Calculated properties

Crystal  Symmetry  Functional  Electron complexity factor (HSE06)  Effective mass m* of electrons along the axis of smallest mass from the HSE06 hybrid functional [m0]  Maximum eigenvalue of the electron effective mass tensor at the HSE06 level [m0]  Minimum vertical separation between the two lowest conduction bands near the CBM (HSE06) [eV]  Assured electron Fermi-surface complexity factor Nv*K* at the HSE06 level  Assured electron DOS mass mde calculated with the HSE06 hybrid functional [m0]
orthorhombic MgSiN2  Pna21  HSE06  1  0.36  0.38  1.06  1  0.37